DFT results

## MgZn2S3 in Cmc21
r2SCAN+rVV10, harmonic, at constant volume results
constant-volume heat capacity at 298 K (r2SCAN, harmonic approximation): 133.2 J/(mol K)

## Zn-doped Ni3In (Zn on 9/18 Ni sites)
r²SCAN results
remark: it fails the test of stability
volume change vs. the unreacted elements: -10.68 %
energy of formation ΔEf: -0.1140 eV/atom
energy relative to competing phases: 0.1060 eV/atom

## Ba3O2(O2) in C2/m
PET-MAD, harmonic, at constant volume, on a structure that the potential relaxed and DFT didn't results
lattice specific heat Cv at 298 K (harmonic phonons, ML potential): 156.8 J/(mol K)

## Ca6CuAu3 in P21/m
r²SCAN results
energy above the convex hull: 85 meV/atom
cohesive energy per atom: 3.17 eV/atom
DOS at EF: 0.67 per eV per atom
bare Sommerfeld coefficient: 15.8 mJ/(mol K²)
density: 5.19 g/cm^3
formation energy with SOC: -0.517 eV/atom

## doubly substituted Au8Al3 (Au → Pt at 13 of 32 Au sites, Al → Sb at 6 of 12 Al sites)
r²SCAN results
remark: it fails the test of stability
volume change vs. the unreacted elements: -3.57 %
energy of formation ΔEf: -0.269 eV/atom
energy relative to competing phases: 0.19 eV/atom

## orthorhombic Ba3 Cu3 Ga8 in Immm
r²SCAN results
energy above the convex hull: 107 meV/atom
cohesive energy per atom: 3.22 eV/atom
DOS at EF: 0.26 per eV per atom
bare Sommerfeld coefficient: 8.7 mJ/(mol K²)
density: 6.26 g/cm^3

## tetragonal Ni1 Si1 Ta4 in I422
r²SCAN results
energy above the convex hull: 0.0 meV/atom
cohesive energy per atom: 7.35 eV/atom
DOS at EF: 0.46 per eV per atom
bare Sommerfeld coefficient: 6.48 mJ/(mol K²)
density: 14.22 g/cm^3
formation energy with SOC: -0.503 eV/atom

## orthorhombic Fe1 Sb1 Se1 in Pmn2_1
r²SCAN results
energy above the convex hull: 128 meV/atom
cohesive energy per atom: 3.39 eV/atom
DOS at EF: 0.05 per eV per atom
bare Sommerfeld coefficient: 0.36 mJ/(mol K²)
density: 7.53 g/cm^3
formation energy with SOC: -0.144 eV/atom
lab value: Fe1 Sb1 Se1 (arsenopyrite type, P21/c): density = 7.65 g/cm³ (298 K, X-ray density)

## cubic Ge1 Hg1 Mg2 in Fm-3m
GGA-PBEsol results
lowest zone-center optical phonon frequency (negative if imaginary): 73.73 cm⁻¹
mean coefficient of linear thermal expansion at T = 300 K: 21.42 ppm/K
Gruneisen gamma at 300 K: 1.867
molar heat capacity at constant pressure and 300 K: 99.52 J/(mol K)
entropy S at T = 298.15 K: 170.72 J/(mol K)

## La4IrPtAu2 in P2/m
r²SCAN results
energy above the convex hull: 32 meV/atom
cohesive energy per atom: 5.38 eV/atom
DOS at EF: 0.54 per eV per atom
bare Sommerfeld coefficient: 10.24 mJ/(mol K²)
density: 9.81 g/cm^3
formation energy with SOC: -0.935 eV/atom

## tetragonal Au1 Cu1 Pd6 in P4/mmm
r²SCAN results
energy above the convex hull: 1 meV/atom
cohesive energy per atom: 4.05 eV/atom
DOS at EF: 1.10 per eV per atom
bare Sommerfeld coefficient: 20.72 mJ/(mol K²)
density: 12.57 g/cm^3
formation energy with SOC: -0.062 eV/atom

## tetragonal Ir3 La2 Si4 Ta1 in P-4m2
r²SCAN results
energy above the convex hull: 106 meV/atom
cohesive energy per atom: 6.51 eV/atom
DOS at EF: 0.64 per eV per atom
bare Sommerfeld coefficient: 15.1 mJ/(mol K²)
density: 10.42 g/cm^3
formation energy with SOC: -0.930 eV/atom